Simulation summary

gallium nitride, pair made of silicon replacing gallium and the nitrogen self-interstitial by r2SCAN => binding energy of the complex (positive if bound) for Si_Ga^{+1} + N_i^{+1} ⇌ (Si_Ga–N_i)^{+2} -0.46 eV, binding energy of the complex (positive if bound) for Si_Ga^{+1} + N_i^{0} ⇌ (Si_Ga–N_i)^{+1} 0.49 eV, binding energy of the complex (positive if bound) for Si_Ga^{+1} + N_i^{-1} ⇌ (Si_Ga–N_i)^{0} 1.25 eV
alpha-quartz silica, pair made of boron replacing silicon and a sodium interstitial defect by r2SCAN => binding energy of the complex (positive if bound) for B_Si^{0} + Na_i^{+1} ⇌ (B_Si–Na_i)^{+1} 0.47 eV, binding energy of the complex (positive if bound) for B_Si^{-1} + Na_i^{+1} ⇌ (B_Si–Na_i)^{0} 1.38 eV